Computed values

## rhombohedral Cs2Pa3OsO12 (space group R-3m), 189Os nuclear gamma resonance (NGR) spectrum
r2SCAN results
Os isomer shift relative to a ¹⁸⁹Ir source: -1.91 mm/s